Computed values

With DFT-r2SCAN, we obtain for SrPdPuSe3 (Cmcm) a J_s of 0.31 T and a degree of spin polarisation at the Fermi energy of 75 %.